1. SrGe2P2 (R-3m, rhombohedral), -0.75% uniaxial strain along [0001]: DFT (LDA) density of states N(E) averaged over approximately E_F ± 0.2 eV 0.067 states/eV per atom
2. CaGeN (P4/nmm), +1% uniaxial strain along [001]: DFT-HSE06 (remark: without LO-TO splitting) highest-frequency Γ mode without LO–TO splitting 745 cm⁻¹
3. N-terminated diamond(100) contacted by ScPd2Ga: DFT-r2SCAN interfacial energy σ 3.03 J/m²
4. Cr2Rh3Pt3 (Pmmm, orthorhombic): DFT-r2SCAN shear modulus 128 GPa, modulus of elasticity 325 GPa, negative ratio of transverse to axial strain 0.27, ρ 14.6 g/cm^3, B 232 GPa, universal anisotropy 0.29
5. Fr2AmO4 (I4/mmm, tetragonal): r2SCAN shifted to the HSE06 gap computed E_onset − E_g 0.16 eV, optical absorption edge at 10 μm⁻¹ (direct transitions only) 2.20 eV, maximum theoretical PV efficiency for a 0.5-micrometer-thick absorber (direct absorption only) 23.7 %
6. B4PAsSb2 (R3m, rhombohedral), +1% uniaxial strain along [11-20]: DFT-r2SCAN volume per atom 15.5 A^3/atom
7. ordered Mg0.75Cd0.25S0.25Se0.25Te0.5 (Cm, monoclinic): DFT-PBEsol θ_D^el 204.0 K
8. C49-TiSi2(021) contact to Si(110) with interstitial hydrogen at the interface, 1.19×10¹⁴ per cm²: DFT-HSE06 (remark: an idealized interface; the same calculation in r2SCAN failed its lab check) electron Schottky barrier height 0.45 eV, Schottky barrier height for holes 0.70 eV
9. NiPd2Cu6 (C2/m): DFT-r2SCAN shortest Cu–Cu distance 2.51 Å, minimum nickel–palladium bond distance d_min 2.56 Å
10. ordered Mg0.25Zn0.75S (P-43m, cubic): r2SCAN+SOC formation energy -1.15 eV per atom
11. TeSeO (P2_1/m, monoclinic), conduction electrons: r2SCAN + SOC maximum power factor divided by relaxation time at 300 K 13 ×10¹⁰ W/(m K² s), maximum power factor divided by relaxation time at 600 K 44 ×10¹⁰ W/(m K² s), maximum power factor divided by relaxation time at 900 K 85 ×10¹⁰ W/(m K² s)
12. HfPd2Al5 (I4/mmm, tetragonal): DFT-r2SCAN g(E_F) 0.19 per eV per atom
13. Y2CuN (Cmcm, orthorhombic): DFT-r2SCAN K_0 99 GPa
14. PbMgF4 (Cmc2_1, orthorhombic): PBE0 high-frequency dielectric constant 2.60, lowest optical phonon frequency at Γ 38 cm⁻¹, frequency of the highest optical mode at the Γ point (LO–TO splitting included) 555 cm⁻¹
15. La3Ga2AlO9 (P-3m1, trigonal): DFT-r2SCAN shear modulus 123 GPa, modulus of elasticity 308 GPa, negative ratio of transverse to axial strain 0.25, ρ 7.07 g/cm^3, B 204 GPa, universal anisotropy 0.06
16. Ba2ScRhO6 (Fm-3m, cubic): DFT-r2SCAN saturation magnetic polarisation J_s 0.17 T, spin polarisation P(E_F) -100 %
17. ordered Zn0.5Hg0.5Se0.25Te0.75 (P3m1, trigonal), -2.4% biaxial strain in the (10-10) plane: SG4 lowest zone-centre optic mode frequency (negative when imaginary) 15.89 cm⁻¹
18. Magnéli phase Ti9O17, +2% biaxial strain in the (010) plane, other dimensions held: DFT-HSE06 computed bandgap energy 0.00 eV
19. Ta5Cr4Ru (P4/mmm, tetragonal): DFT-r2SCAN resistivity–mean free path product along the worst axis 25.0 ×10⁻¹⁶ Ω m²
20. β-beryllium diiodide: r2SCAN+rVV10 formation energy -0.65 eV per atom [experiment: BeI2 (phase not stated): formation enthalpy -192.5 kJ/mol (298.15 K)]
21. Ag4P2S7 (C2/c, monoclinic), interstitial S: r2SCAN with HSE06 band edges number of unpaired electrons in the +1 charge state 1, number of unpaired electrons in the 0 charge state 0.00, number of unpaired electrons in the -2 charge state 0.00
22. bismuth iron oxide (BiFeO3) (R3m, rhombohedral): r2SCAN+U (remark: has imaginary modes; without LO-TO splitting) highest-frequency Γ mode without LO–TO splitting 618 cm⁻¹ [experiment: BiFeO3 (R3c): highest zone-centre phonon 598.84 cm⁻¹ (E mode, highest Raman-active mode)]
23. ZnMn2S4 (Fd-3m, cubic): DFT-r2SCAN mean Bader atomic volume of zinc 13.5 Å3, mean Bader atomic volume of manganese 10.0 Å3, mean Bader atomic volume of sulfur 23.9 Å3
24. FePd3 (P4/mmm, tetragonal): HISS net spin moment 0.06 μB/atom [experiment: FePd3 (Cu3Au type, Pm-3m): saturation moment per atom 1.06 μB (300 K)]
25. Rb2In2(Te4O10)(TeO3)2 (P-1, triclinic): r2SCAN shifted to the HSE06 gap optical absorption edge at 1 μm⁻¹ (direct transitions only) 4.44 eV, computed E_onset − E_g 0.13 eV, optical absorption edge at 10 μm⁻¹ (direct transitions only) 4.93 eV, direct absorption coefficient at 589 nm 0.00 per μm, maximum theoretical PV efficiency for a 0.5-micrometer-thick absorber (direct absorption only) 0.0 %
26. TaTiW8 (P-1, triclinic): DFT-PBEsol lowest zone-centre optic mode frequency (negative when imaginary) 131.0 cm⁻¹
27. SrMg4Ni (Pmma): DFT-r2SCAN width of the photon-energy range with hyperbolic dispersion 0.00 eV, mean ε2 over 800–2500 nm (interband only, no Drude term) 36
28. CsPdUS3 (Cmcm, orthorhombic): r2SCAN+rVV10 hole effective mass along [100] 1.0 m_0, c-axis hole effective mass 3.5 m_0, hole effective mass along the b axis 10 m_0
29. LiSb3O4Br2 (Amm2): DFT-r2SCAN Pugh ratio (K/G) 1.87, longitudinal sound velocity 4.02 km s⁻¹, speed of sound (transverse waves) 2.25 km s⁻¹, Debye-averaged speed of sound 2.50 km s⁻¹, Debye temperature T_D 286 K, minimum lattice thermal conductivity 0.70 W/mK
30. ScTiB4 (Immm, orthorhombic): DFT-r2SCAN g(E_F) 0.21 per eV per atom
31. Fe6AlSn (P4/mmm, tetragonal): AM05 net spin moment 1.51 μB/atom
32. TiRhSn (Cm, monoclinic): DFT-HSE06 computed bandgap energy 0.73 eV